First-principles data

Q: What does r²SCAN + spin-orbit coupling give for RbICl2 in R-3m?
A: The valence-band spin splitting Δ$_v$ is 0.00 meV, the valence-band spin-splitting coefficient α is 0.00 eV Å, the conduction band spin-splitting energy is 0.00 meV and the conduction-band spin-splitting coefficient α is 0.00 eV Å.

Q: What does r²SCAN + spin-orbit coupling give for sodium thioantimonate(III) in P2$_1$3?
A: The valence-band spin splitting Δ$_v$ is 23 meV and the conduction band spin-splitting energy is 20 meV.

Task: estimate the r²SCAN + spin-orbit coupling result for CsLiCu2I4 in I222.
Answer: valence-band spin splitting Δ$_v$ 18 meV, valence-band spin-splitting coefficient α 0.14 eV Å and conduction band spin-splitting energy 0.00 meV

Task: estimate the r²SCAN + spin-orbit coupling result for Rb$_3$Tl$_2$Br$_5$ (rubidium thallium bromide) in C2/m.
Answer: valence-band spin splitting Δ$_v$ 0.00 meV, valence-band spin-splitting coefficient α 0.00 eV Å, conduction band spin-splitting energy 0.00 meV and conduction-band spin-splitting coefficient α 0.00 eV Å

Q: What does r²SCAN + spin-orbit coupling give for Sr$_3$PbBr$_8$ (strontium lead bromide) in C222?
A: The valence-band spin splitting Δ$_v$ is 4 meV, the conduction band spin-splitting energy is 38 meV and the conduction-band spin-splitting coefficient α is 0.16 eV Å.

Q: What does r²SCAN + spin-orbit coupling give for ScPbO$_2$F in P4mm?
A: The valence-band spin splitting Δ$_v$ is 11 meV, the conduction band spin-splitting energy is 100 meV and the conduction-band spin-splitting coefficient α is 0.94 eV Å.

Task: estimate the r²SCAN + spin-orbit coupling result for Hg$_2$GeTe$_4$ in I$\bar{4}$.
Answer: valence-band spin splitting Δ$_v$ 8 meV, valence-band spin-splitting coefficient α 0.76 eV Å, conduction band spin-splitting energy 2 meV and conduction-band spin-splitting coefficient α 0.46 eV Å

Q: What does r²SCAN + spin-orbit coupling give for K$_4$CoIr$_3$S$_8$ (potassium cobalt iridium sulfide) in R$\bar{3}$m?
A: The valence-band spin splitting Δ$_v$ is 0.00 meV, the valence-band spin-splitting coefficient α is 0.00 eV Å, the conduction band spin-splitting energy is 0.00 meV and the conduction-band spin-splitting coefficient α is 0.00 eV Å.

Q: What does r²SCAN + spin-orbit coupling give for Tl$_3$HgZn$_2$F$_9$ (thallium mercury zinc fluoride) in P$\bar{3}$m1?
A: The valence-band spin splitting Δ$_v$ is 0.00 meV, the valence-band spin-splitting coefficient α is 0.00 eV Å, the conduction band spin-splitting energy is 0.00 meV and the conduction-band spin-splitting coefficient α is 0.00 eV Å.

Task: estimate the r²SCAN + spin-orbit coupling result for K$_2$Ag$_2$HfTe$_4$ (potassium silver hafnium telluride) in C222.
Answer: valence-band spin splitting Δ$_v$ 10 meV, valence-band spin-splitting coefficient α 0.19 eV Å, conduction band spin-splitting energy 6 meV and conduction-band spin-splitting coefficient α 0.23 eV Å

Task: estimate the r²SCAN + spin-orbit coupling result for C$_7$H$_{13}$O$_8$N in P1.
Answer: valence-band spin splitting Δ$_v$ 0.00 meV and conduction band spin-splitting energy 0.00 meV

Q: What does r²SCAN + spin-orbit coupling give for SrLa$_5$F$_{17}$ (strontium lanthanum fluoride) in Cm?
A: The valence-band spin splitting Δ$_v$ is 0.00 meV and the conduction band spin-splitting energy is 11 meV.

Task: estimate the r²SCAN + spin-orbit coupling result for C$_{24}$H$_{16}$N$_8$O$_{12}$ in P$\bar{1}$.
Answer: valence-band spin splitting Δ$_v$ 0.00 meV, valence-band spin-splitting coefficient α 0.00 eV Å, conduction band spin-splitting energy 0.00 meV and conduction-band spin-splitting coefficient α 0.00 eV Å

Task: estimate the r²SCAN + spin-orbit coupling result for K$_2$PbF$_4$ (potassium lead fluoride) in Pbam.
Answer: valence-band spin splitting Δ$_v$ 0.00 meV, valence-band spin-splitting coefficient α 0.00 eV Å, conduction band spin-splitting energy 0.00 meV and conduction-band spin-splitting coefficient α 0.00 eV Å

Task: estimate the r²SCAN + spin-orbit coupling result for CsLi$_2$N$_3$H$_6$ in Cmcm.
Answer: valence-band spin splitting Δ$_v$ 0.00 meV, valence-band spin-splitting coefficient α 0.00 eV Å, conduction band spin-splitting energy 0.00 meV and conduction-band spin-splitting coefficient α 0.00 eV Å

Task: estimate the r²SCAN + spin-orbit coupling result for C$_2$H$_2$N$_{10}$Rb$_2$ in P2$_1$/c.
Answer: valence-band spin splitting Δ$_v$ 0.00 meV, valence-band spin-splitting coefficient α 0.00 eV Å, conduction band spin-splitting energy 0.00 meV and conduction-band spin-splitting coefficient α 0.00 eV Å

Q: What does r²SCAN + spin-orbit coupling give for CaLi$_2$At$_4$ in C2/m?
A: The valence-band spin splitting Δ$_v$ is 0.00 meV, the valence-band spin-splitting coefficient α is 0.00 eV Å, the conduction band spin-splitting energy is 0.00 meV and the conduction-band spin-splitting coefficient α is 0.00 eV Å.

Q: What does r²SCAN + spin-orbit coupling give for NaTPB in I$\bar{4}$2m?
A: The valence-band spin splitting Δ$_v$ is 0.00 meV and the conduction band spin-splitting energy is 0.00 meV.

Q: What does r²SCAN + spin-orbit coupling give for Ca$_3$Sc$_2$Se$_6$O$_{18}$ in R$\bar{3}$c?
A: The valence-band spin splitting Δ$_v$ is 0.00 meV, the valence-band spin-splitting coefficient α is 0.00 eV Å, the conduction band spin-splitting energy is 0.00 meV and the conduction-band spin-splitting coefficient α is 0.00 eV Å.

Task: estimate the r²SCAN + spin-orbit coupling result for NaI$_3$O$_8$ in P$\bar{4}$.
Answer: valence-band spin splitting Δ$_v$ 0.00 meV, conduction band spin-splitting energy 90 meV and conduction-band spin-splitting coefficient α 0.53 eV Å

Q: What does r²SCAN + spin-orbit coupling give for ordered CsYTe$_{1.5}$Se$_{0.5}$ in P3m1?
A: The valence-band spin splitting Δ$_v$ is 0.00 meV and the conduction band spin-splitting energy is 0.00 meV.

Q: What does r²SCAN + spin-orbit coupling give for C$_{11}$H$_{14}$N$_4$O$_5$ in P$\bar{1}$?
A: The valence-band spin splitting Δ$_v$ is 0.00 meV, the valence-band spin-splitting coefficient α is 0.00 eV Å, the conduction band spin-splitting energy is 0.00 meV and the conduction-band spin-splitting coefficient α is 0.00 eV Å.

Task: estimate the r²SCAN + spin-orbit coupling result for Ge$_{19}$P$_4$Br$_4$ clathrate.
Answer: valence-band spin splitting Δ$_v$ 53 meV and conduction band spin-splitting energy 0.00 meV

Q: What does r²SCAN + spin-orbit coupling give for Pb$_4$Ti$_2$Ta$_2$O$_{13}$ (lead titanium tantalum oxide) in Imm2?
A: The valence-band spin splitting Δ$_v$ is 17 meV, the conduction band spin-splitting energy is 0.00 meV and the conduction-band spin-splitting coefficient α is 0.11 eV Å.

Q: What does r²SCAN + spin-orbit coupling give for C15H18Cl2S2 in C2/c?
A: The valence-band spin splitting Δ$_v$ is 0.00 meV, the valence-band spin-splitting coefficient α is 0.00 eV Å, the conduction band spin-splitting energy is 0.00 meV and the conduction-band spin-splitting coefficient α is 0.00 eV Å.

Task: estimate the r²SCAN + spin-orbit coupling result for Hf$_2$ON$_2$ in I4/mmm.
Answer: valence-band spin splitting Δ$_v$ 0.00 meV, valence-band spin-splitting coefficient α 0.00 eV Å, conduction band spin-splitting energy 0.00 meV and conduction-band spin-splitting coefficient α 0.00 eV Å

Q: What does r²SCAN + spin-orbit coupling give for C$_8$H$_7$ClN$_2$ in C2/c?
A: The valence-band spin splitting Δ$_v$ is 0.00 meV, the valence-band spin-splitting coefficient α is 0.00 eV Å, the conduction band spin-splitting energy is 0.00 meV and the conduction-band spin-splitting coefficient α is 0.00 eV Å.

Task: estimate the r²SCAN + spin-orbit coupling result for ordered Cs$_{0.5}$Rb$_{0.5}$YS$_2$ in P$\bar{6}$m2.
Answer: valence-band spin splitting Δ$_v$ 0.00 meV and conduction band spin-splitting energy 0.00 meV

Task: estimate the r²SCAN + spin-orbit coupling result for AgK$_2$PSe$_4$ in Fddd.
Answer: valence-band spin splitting Δ$_v$ 0.00 meV, valence-band spin-splitting coefficient α 0.00 eV Å, conduction band spin-splitting energy 0.00 meV and conduction-band spin-splitting coefficient α 0.00 eV Å

Task: estimate the r²SCAN + spin-orbit coupling result for thio-LISICON Li$_4$GeS$_4$.
Answer: valence-band spin splitting Δ$_v$ 0.00 meV, valence-band spin-splitting coefficient α 0.00 eV Å, conduction band spin-splitting energy 0.00 meV and conduction-band spin-splitting coefficient α 0.00 eV Å

Q: What does r²SCAN + spin-orbit coupling give for C$_{13}$H$_{20}$Cl$_2$N$_2$Ru in Cc?
A: The valence-band spin splitting Δ$_v$ is 1 meV and the conduction band spin-splitting energy is 0.00 meV.

Q: What does r²SCAN + spin-orbit coupling give for Zn$_2$O$_5$S in C2/m?
A: The valence-band spin splitting Δ$_v$ is 0.00 meV, the valence-band spin-splitting coefficient α is 0.00 eV Å, the conduction band spin-splitting energy is 0.00 meV and the conduction-band spin-splitting coefficient α is 0.00 eV Å.